According to r²SCAN+U, Ni2ZnSrF8 (space group Cmmm, No. 65) has an average atomic basin volume of strontium from Bader analysis of 16.1 Å3, an average atomic basin volume of zinc from Bader analysis of 8.7 Å3, an average atomic basin volume of nickel from Bader analysis of 9.5 Å3 and an average atomic basin volume of fluorine from Bader analysis of 14.1 Å3.

At the r2SCAN meta-GGA level, Zn (space group P63/mmc, No. 194) shows an average atomic basin volume of zinc from Bader analysis of 14.7 Å3.

According to r2SCAN meta-GGA, GaFe4V (space group C2/m, No. 12) has an average atomic basin volume of vanadium from Bader analysis of 10.4 Å3, an average atomic basin volume of iron from Bader analysis of 12.4 Å3 and an average atomic basin volume of gallium from Bader analysis of 13.7 Å3.

At the r2SCAN meta-GGA level, Al4ZnAg3Y2 (space group P-4m2, No. 115) shows an average atomic basin volume of yttrium from Bader analysis of 17.1 Å3, an average atomic basin volume of silver from Bader analysis of 29.7 Å3, an average atomic basin volume of zinc from Bader analysis of 21.0 Å3 and an average atomic basin volume of aluminum from Bader analysis of 12.7 Å3.

According to r2SCAN meta-GGA, Al3Nb4Sc2C3 (space group C2/c, No. 15) has an average atomic basin volume of scandium from Bader analysis of 11.2 Å3, an average atomic basin volume of niobium from Bader analysis of 15.1 Å3, an average atomic basin volume of aluminum from Bader analysis of 21.4 Å3 and an average atomic basin volume of carbon from Bader analysis of 12.6 Å3.

According to r²SCAN+rVV10, CuSr (space group P63/mmc, No. 194) has an average atomic basin volume of strontium from Bader analysis of 34.8 Å3 and an average atomic basin volume of copper from Bader analysis of 26.4 Å3.

At the r²SCAN+rVV10 level, Pb2SrBr6 (space group R-3m, No. 166) shows an average atomic basin volume of strontium from Bader analysis of 19.3 Å3, an average atomic basin volume of lead from Bader analysis of 25.8 Å3 and an average atomic basin volume of bromine from Bader analysis of 40.8 Å3.

According to r²SCAN+rVV10, TaCo2Se3 (space group P21/m, No. 11) has an average atomic basin volume of cobalt from Bader analysis of 12.0 Å3, an average atomic basin volume of tantalum from Bader analysis of 13.4 Å3 and an average atomic basin volume of selenium from Bader analysis of 26.9 Å3.

According to r²SCAN+U, AmNiAtO6 (space group P312, No. 149) has an average atomic basin volume of nickel from Bader analysis of 8.6 Å3, an average atomic basin volume of americium from Bader analysis of 15.3 Å3, an average atomic basin volume of astatine from Bader analysis of 13.9 Å3 and an average atomic basin volume of oxygen from Bader analysis of 13.3 Å3.

At the r2SCAN meta-GGA level, Sc2Hf2N3 (space group C2/m) shows an average atomic basin volume of scandium from Bader analysis of 9.7 Å3, an average atomic basin volume of hafnium from Bader analysis of 16.7 Å3 and an average atomic basin volume of nitrogen from Bader analysis of 13.2 Å3.

According to r²SCAN+rVV10, Ag3CeCl8 (space group R-3m, No. 166) has an average atomic basin volume of silver from Bader analysis of 18.2 Å3, an average atomic basin volume of cerium from Bader analysis of 17.5 Å3 and an average atomic basin volume of chlorine from Bader analysis of 28.6 Å3.

According to r2SCAN meta-GGA, Sn6Ni4Mg (space group I-42m, No. 121) has an average atomic basin volume of magnesium from Bader analysis of 7.3 Å3, an average atomic basin volume of nickel from Bader analysis of 15.1 Å3 and an average atomic basin volume of tin from Bader analysis of 23.7 Å3.